Simulation summary

[PBEsol+DMFT] V₄Fe₅Ga intermetallic [P4/mmm]: electronic specific heat coefficient = 82.79 mJ/(mol K²)
[PBEsol+DMFT] paramontroseite vanadium(IV) oxide (VO2), ε_[001] = +2%, uniaxial: electronic specific heat coefficient = 28.620 mJ/(mol K²)